compound  symmetry  functional  result
orthorhombic NbSr2O3N  Immm  a calculation of effective masses (r²SCAN on HSE06's structure, without spin-orbit coupling)  average hole effective mass 0.38 m0; DOS effective mass of electrons mde 1.02 m0; minimum directional electron effective mass 0.15 m0; energy separation to the next conduction band at the CBM 1.16 eV; hole density-of-states effective mass 1.02 m0; smallest principal effective mass of holes 0.15 m0
trigonal Si2IBr  P3m1  r²SCAN+rVV10, averaged at 300 K  average hole effective mass 1.04 m0
orthorhombic ZnMgAs4  F222  r²SCAN+rVV10, averaged at 300 K  average hole effective mass 0.34 m0
beta-tellurium trioxide  -  r²SCAN, averaged at 300 K  average hole effective mass 3.47 m0
trigonal Al2K2Sb2O7  P-3m1  a calculation of effective masses (r²SCAN on HSE06's structure, without spin-orbit coupling)  average hole effective mass 3.39 m0; DOS effective mass of electrons mde 1.16 m0; minimum directional electron effective mass 0.61 m0; effective electron mass mn* in the direction of largest mass 1.18 m0; energy separation to the next conduction band at the CBM 1.62 eV; hole density-of-states effective mass 8.04 m0
monoclinic ScNaAs2O7  C2  r²SCAN, averaged at 300 K  average hole effective mass 4.31 m0
orthorhombic GaTlS3  Cmc21  r²SCAN+rVV10, averaged at 300 K  average hole effective mass 1.15 m0
AgHgPS4  Pc  r²SCAN, averaged at 300 K  average hole effective mass 1.01 m0
tetragonal beryllium chromate  I-4  r²SCAN, averaged at 300 K  average hole effective mass 5.62 m0
orthorhombic ScTeBr  Pmmn  r²SCAN+D4, averaged at 300 K  average hole effective mass 0.41 m0
K2NiF4-type barium orthoplumbate  -  r²SCAN, averaged at 300 K  average hole effective mass 2.04 m0
TlNbO3  Fd-3m  r²SCAN, averaged at 300 K  average hole effective mass 1.07 m0
Sn2OS  P4/nmm  r²SCAN+rVV10, averaged at 300 K  average hole effective mass 0.93 m0
rhombohedral AuLuO2  R-3m  r²SCAN, averaged at 300 K  average hole effective mass 0.68 m0
orthorhombic BiMnNa  Cmcm  r²SCAN+rVV10, averaged at 300 K  average hole effective mass 0.50 m0
monoclinic In6Te2Se7  Cm  r²SCAN+rVV10, averaged at 300 K  average hole effective mass 1.526 m0